hybrid DFT (HSE06) run on SrCs2I2Cl2 (I4/mmm, tetragonal) finished: calculated band gap = 5.26 eV
DFT (r2SCAN) run on Cu3TiHf (P4/nmm, tetragonal) (remark: metallic, and in good metals electrons carry most of the heat) finished: B/G = 2.33, longitudinal speed of sound = 4.92 km s⁻¹, vt = 2.57 km s⁻¹, average acoustic velocity = 2.88 km s⁻¹, Debye temperature = 351 K, minimum lattice thermal conductivity κ_min = 0.94 W/m-K
r2SCAN+U run on PuNaO3 (Pnma, orthorhombic) finished: energy separation between the spin-up and spin-down valence band maxima = 1.04 eV, opposite-spin conduction band edge above the CBM = 0.98 eV
DFT (r2SCAN) run on ScSi on Si(110), with segregated Hf finished: energy per unit interface area = 0.44 J/m^2